First-principles data

SnHgCu<sub>2</sub>SeS<sub>3</sub> (Cm) by HSE06 hybrid DFT → computed band gap 0.71 eV
NiAs2S4 (C2/m) by r²SCAN+rVV10 → computed band gap 0.74 eV
W<sub>3</sub>TiRb<sub>2</sub>O<sub>12</sub> (C2) by HSE06 hybrid DFT → computed band gap 4.30 eV
EuCs<sub>2</sub>F<sub>6</sub> (P-3m1) by HSE06 hybrid DFT → computed band gap 2.03 eV
Cu<sub>5</sub>LiF<sub>12</sub> (Cmmm) by HSE06 hybrid DFT → computed band gap 0.00 eV
ordered HfS<sub>1.5</sub>Se<sub>0.5</sub> (Pm) by DFT-LDA → computed band gap 0.48 eV
BaSr2Tl4O9 (R32) by revM06 → computed band gap 2.79 eV
Ba2Ag5BiSe3S3 (Cm) by rev-vdW-DF2 → computed band gap 0.99 eV